DFT results

Within r2SCAN, LaZn2PN4 (I-42m) is found to have a S_vib(50 K) of 9.6 J/(mol K), a S_vib(100 K) of 38.4 J/(mol K), a S_vib(200 K) of 99.2 J/(mol K), a S_vib(298 K) of 150.4 J/(mol K), a S_vib(600 K) of 265.6 J/(mol K) and a S_vib(1000 K) of 360.8 J/(mol K).

In the lab, MgSe (phase not stated) shows a standard entropy of 62.8 J/(mol K) (298 K). Within r²SCAN+rVV10, MgSe (No. 176) is found to have a S_vib(50 K) of 9.8 J/(mol K), a S_vib(100 K) of 24.4 J/(mol K), a S_vib(200 K) of 49.2 J/(mol K), a S_vib(298 K) of 66.8 J/(mol K), a S_vib(600 K) of 100.0 J/(mol K) and a S_vib(1000 K) of 125.2 J/(mol K).

Within r2SCAN, CrV₃Se₆ (No. 2) is found to have a S_vib(50 K) of 33 J/(mol K), a S_vib(100 K) of 114 J/(mol K), a S_vib(200 K) of 248 J/(mol K), a S_vib(298 K) of 340 J/(mol K), a S_vib(600 K) of 509 J/(mol K) and a S_vib(1000 K) of 635 J/(mol K).

Measurements on CaBr2 (Pnnm) find a standard entropy of 130 J/(mol K) (single crystal, 298 K). Within r²SCAN+rVV10, orthorhombic CaBr₂ is found to have a S_vib(50 K) of 25.5 J/(mol K), a S_vib(100 K) of 57.9 J/(mol K), a S_vib(200 K) of 102.6 J/(mol K), a S_vib(298 K) of 130.8 J/(mol K), a S_vib(600 K) of 182.4 J/(mol K) and a S_vib(1000 K) of 220.2 J/(mol K).

FeNbO₄ (No. 12) was studied in r²SCAN+U, where its S_vib(50 K) equals 4.8 J/(mol K), its S_vib(100 K) equals 22.8 J/(mol K), its S_vib(200 K) equals 69.0 J/(mol K), its S_vib(298 K) equals 109.2 J/(mol K), its S_vib(600 K) equals 198.0 J/(mol K) and its S_vib(1000 K) equals 270.6 J/(mol K).

Ba2FeSbS5 (Pnma) was studied in r²SCAN+rVV10, where its S_vib(50 K) equals 42.3 J/(mol K), its S_vib(100 K) equals 117.0 J/(mol K), its S_vib(200 K) equals 234.9 J/(mol K), its S_vib(298 K) equals 315.0 J/(mol K), its S_vib(600 K) equals 465.3 J/(mol K) and its S_vib(1000 K) equals 578.7 J/(mol K).

Within r2SCAN, half-Heusler ThPtSn is found to have a S_vib(50 K) of 21.0 J/(mol K), a S_vib(100 K) of 56.4 J/(mol K), a S_vib(200 K) of 102.9 J/(mol K), a S_vib(298 K) of 131.7 J/(mol K), a S_vib(600 K) of 183.6 J/(mol K) and a S_vib(1000 K) of 221.7 J/(mol K).

SrMgSi (Pnma) was studied in r2SCAN, where its S_vib(50 K) equals 8.4 J/(mol K), its S_vib(100 K) equals 30.0 J/(mol K), its S_vib(200 K) equals 68.7 J/(mol K), its S_vib(298 K) equals 95.7 J/(mol K), its S_vib(600 K) equals 146.1 J/(mol K) and its S_vib(1000 K) equals 183.9 J/(mol K).

Within r²SCAN+U, Rb₂CrF₅ (No. 62) is found to have a S_vib(50 K) of 28.8 J/(mol K), a S_vib(100 K) of 83.2 J/(mol K), a S_vib(200 K) of 172.8 J/(mol K), a S_vib(298 K) of 237.6 J/(mol K), a S_vib(600 K) of 366.4 J/(mol K) and a S_vib(1000 K) of 466.4 J/(mol K).

Cd₂Sn₂SbAs₃ (No. 5) was studied in r²SCAN+rVV10, where its S_vib(50 K) equals 60.0 J/(mol K), its S_vib(100 K) equals 138.4 J/(mol K), its S_vib(200 K) equals 252.8 J/(mol K), its S_vib(298 K) equals 327.2 J/(mol K), its S_vib(600 K) equals 464.0 J/(mol K) and its S_vib(1000 K) equals 564.8 J/(mol K).

Within r²SCAN+U, NiVF6 (P-1) is found to have a S_vib(50 K) of 10.4 J/(mol K), a S_vib(100 K) of 42.4 J/(mol K), a S_vib(200 K) of 114.4 J/(mol K), a S_vib(298 K) of 174.4 J/(mol K), a S_vib(600 K) of 298.4 J/(mol K) and a S_vib(1000 K) of 396.8 J/(mol K).

Within r²SCAN+rVV10, C₈H₁₀FeO₄ (No. 2) is found to have a S_vib(50 K) of 23 J/(mol K), a S_vib(100 K) of 64 J/(mol K), a S_vib(200 K) of 145 J/(mol K), a S_vib(298 K) of 214 J/(mol K), a S_vib(600 K) of 407 J/(mol K) and a S_vib(1000 K) of 610 J/(mol K).

C₈H₅KO₄ (No. 29) was studied in r²SCAN+rVV10, where its S_vib(50 K) equals 29 J/(mol K), its S_vib(100 K) equals 76 J/(mol K), its S_vib(200 K) equals 157 J/(mol K), its S_vib(298 K) equals 223 J/(mol K), its S_vib(600 K) equals 394 J/(mol K) and its S_vib(1000 K) equals 565 J/(mol K).

Within r2SCAN, TmBi₂O₄Cl (No. 123) is found to have a S_vib(50 K) of 24.0 J/(mol K), a S_vib(100 K) of 72.0 J/(mol K), a S_vib(200 K) of 155.2 J/(mol K), a S_vib(298 K) of 218.4 J/(mol K), a S_vib(600 K) of 345.6 J/(mol K) and a S_vib(1000 K) of 444.8 J/(mol K).

Within r2SCAN, Sr₂PtInO₆ (No. 14) is found to have a S_vib(50 K) of 18 J/(mol K), a S_vib(100 K) of 67 J/(mol K), a S_vib(200 K) of 162 J/(mol K), a S_vib(298 K) of 238 J/(mol K), a S_vib(600 K) of 394 J/(mol K) and a S_vib(1000 K) of 518 J/(mol K).

Within r2SCAN, SrCd₂P₂ (No. 164) is found to have a S_vib(50 K) of 24.5 J/(mol K), a S_vib(100 K) of 69.0 J/(mol K), a S_vib(200 K) of 137.0 J/(mol K), a S_vib(298 K) of 182.5 J/(mol K), a S_vib(600 K) of 267.0 J/(mol K) and a S_vib(1000 K) of 330.5 J/(mol K).

Within r²SCAN+U, CaCoP₂O₇ (No. 2) is found to have a S_vib(50 K) of 11 J/(mol K), a S_vib(100 K) of 44 J/(mol K), a S_vib(200 K) of 119 J/(mol K), a S_vib(298 K) of 184 J/(mol K), a S_vib(600 K) of 331 J/(mol K) and a S_vib(1000 K) of 459 J/(mol K).

Within r2SCAN, Gd4Zr3O12 (P1) is found to have a S_vib(50 K) of 27 J/(mol K), a S_vib(100 K) of 99 J/(mol K), a S_vib(200 K) of 260 J/(mol K), a S_vib(298 K) of 397 J/(mol K), a S_vib(600 K) of 690 J/(mol K) and a S_vib(1000 K) of 923 J/(mol K).

Ba₂Gd₂Si₄O₁₃ (No. 15) was studied in r2SCAN, where its S_vib(50 K) equals 34 J/(mol K), its S_vib(100 K) equals 111 J/(mol K), its S_vib(200 K) equals 267 J/(mol K), its S_vib(298 K) equals 399 J/(mol K), its S_vib(600 K) equals 693 J/(mol K) and its S_vib(1000 K) equals 941 J/(mol K).

Within r²SCAN+rVV10, PbSnTe₂ (No. 166) is found to have a S_vib(50 K) of 51.2 J/(mol K), a S_vib(100 K) of 107.6 J/(mol K), a S_vib(200 K) of 172.8 J/(mol K), a S_vib(298 K) of 212.0 J/(mol K), a S_vib(600 K) of 281.6 J/(mol K) and a S_vib(1000 K) of 332.4 J/(mol K).

Within r²SCAN+U, Ba₂CrO₄ (No. 14) is found to have a S_vib(50 K) of 23.8 J/(mol K), a S_vib(100 K) of 69.3 J/(mol K), a S_vib(200 K) of 143.5 J/(mol K), a S_vib(298 K) of 198.1 J/(mol K), a S_vib(600 K) of 307.3 J/(mol K) and a S_vib(1000 K) of 393.4 J/(mol K).

Within r2SCAN, BaGe₇P₁₂ (No. 148) is found to have a S_vib(50 K) of 54 J/(mol K), a S_vib(100 K) of 164 J/(mol K), a S_vib(200 K) of 378 J/(mol K), a S_vib(298 K) of 540 J/(mol K), a S_vib(600 K) of 864 J/(mol K) and a S_vib(1000 K) of 1114 J/(mol K).

Within r2SCAN, KBC₄N₄ (No. 88) is found to have a S_vib(50 K) of 30 J/(mol K), a S_vib(100 K) of 84 J/(mol K), a S_vib(200 K) of 167 J/(mol K), a S_vib(298 K) of 230 J/(mol K), a S_vib(600 K) of 361 J/(mol K) and a S_vib(1000 K) of 470 J/(mol K).

Within r2SCAN, Zr5Pb3Se (P63/mcm) is found to have a S_vib(50 K) of 42.3 J/(mol K), a S_vib(100 K) of 129.6 J/(mol K), a S_vib(200 K) of 260.1 J/(mol K), a S_vib(298 K) of 344.7 J/(mol K), a S_vib(600 K) of 498.6 J/(mol K) and a S_vib(1000 K) of 612.0 J/(mol K).